LAK gives GaFe (Pm3̄m) (remark: doubtful: it relaxed to a cell whose proportions differ from the given one's by over 8%) a conventional cell volume of 27.85 Å³ and a number of atoms in the cell of 2. r2SCAN+D3(BJ) predicts that Sc₂WN₄ (Fddd) has a conventional cell volume of 716.1 Å³ and a number of atoms in the cell of 56. DFT (PBEsol) predicts that CuFeBr₂I₂ (C2) has a conventional cell volume of 378.0 Å³ and a number of formula units Z of 2. DFT (PBEsol) gives rhombohedral KNbO₃ a conventional cell volume (hexagonal axes, 15 atoms) of 192.5 Å³. DFT (PBEsol) gives CSiGe2 (P-4m2) a conventional cell volume (Z = 1) of 65.12 Å³. DFT (r2SCAN) gives Ag₇Mg (Fmmm) a conventional cell volume (Z = 4) of 555.6 Å³. DFT (PBE) gives CsLiZnF4 (P4/mmm) a conventional cell volume (7 atoms) of 120.1 Å³. PET-MAD-S 1.6 (machine-learned potential) predicts that Ag2PbBr4 (C2/m) has a conventional cell volume (14 atoms) of 443.4 Å³ and a volume per atom of 31.67 Å³. rev-vdW-DF2 gives WSeTe (P6₃mc) a conventional cell volume (Z = 2) of 137.2 Å³. MACE-MPA-0 (machine-learned potential) gives Sr₂TiSnO₆ (C2/m) a conventional cell volume (Z = 2) of 258.4 Å³ and a volume per atom of 12.92 Å³. PET-OMat-S (machine-learned potential) gives Na2CaNI (P4/mmm) a conventional cell volume of 116.9 Å³ and a number of formula units Z of 1. DFT (PBEsol) predicts that Al3PAs2 (P3m1) has a conventional cell volume (6 atoms) of 132.4 Å³ and a volume per atom of 22.07 Å³. DFT (PBEsol) predicts that Pb2TeS (R-3m) has a conventional cell volume (hexagonal axes, 12 atoms) of 349.9 Å³. DFT (r2SCAN) predicts that Cu₃Co₃O₈ (C222₁) has a conventional cell volume of 535.4 Å³, a number of atoms in the cell of 56 and a volume per atom of 9.560 Å³. PET-MAD-S 1.6 (machine-learned potential) gives Nb₃Sn (Pm3̄m) a conventional cell volume of 75.07 Å³ and a number of atoms in the cell of 4. OFR2 gives VRu₃ (Pmm2) a conventional cell volume (4 atoms) of 53.34 Å³ and a volume per atom of 13.34 Å³. DFT (LDA) gives face-centered cubic Ar a conventional cell volume of 120.0 Å³ and a number of atoms in the cell of 4. MACE-MPA-0 (machine-learned potential) predicts that Co2HfGa2 (I4/mmm) has a conventional cell volume of 146.7 Å³ and a number of formula units Z of 2. DFT (r2SCAN) predicts that SmMoO4F (P21/c) has a conventional cell volume of 412.4 Å³, a number of atoms in the cell of 28 and a volume per atom of 14.73 Å³. GFN1-xTB (tight binding) gives 21R-SiC (R3m) a conventional cell volume (hexagonal axes, 42 atoms) of 474.0 Å³ and a volume per atom of 11.28 Å³. DFT (r2SCAN) predicts that Pb12Ti11TcO35F (Fmm2) has a conventional cell volume of 3223 Å³, a number of formula units Z of 4 and a volume per atom of 13.43 Å³. r2SCAN+rVV10 predicts that In₄SnSb₄ (I4/m) has a conventional cell volume of 500.4 Å³ and a number of formula units Z of 2. DFT (r2SCAN) predicts that PrBi7 (P4/nmm) has a conventional cell volume (16 atoms) of 561.9 Å³. DFT (PBEsol) gives HfTi₃O₈ (C2/m) a conventional cell volume of 260.0 Å³ and a number of formula units Z of 2. PET-OMat-S (machine-learned potential) gives Ti₂Rh₄NiPd (Cmmm) a conventional cell volume (16 atoms) of 223.6 Å³. DFT (r2SCAN) gives Ba₁₆Ga₈TaNb₇O₄₈ (P3m1) a conventional cell volume of 1076 Å³ and a number of formula units Z of 1. SevenNet-0 (machine-learned potential) gives Ca₂ZnTe₂S (Immm) a conventional cell volume (12 atoms) of 335.0 Å³. PBE+D3(BJ) predicts that Sn₂Hf₂S₇Se (P3m1) has a conventional cell volume of 269.4 Å³ and a number of formula units Z of 1. hybrid DFT (HSE06) gives CsAgCdO₂ (C2/m) a conventional cell volume (Z = 4) of 421.7 Å³. r2SCAN-L gives RhAl (P2₁3) a conventional cell volume of 111.1 Å³ and a number of formula units Z of 4. rev-vdW-DF2 gives LuGeTe₃ (P3̄1m) a conventional cell volume of 332.4 Å³ and a number of atoms in the cell of 10. hybrid DFT (HSE06) gives CeNiAlSn3 (Cmcm) a conventional cell volume of 517.8 Å³, a number of atoms in the cell of 24 and a volume per atom of 21.58 Å³.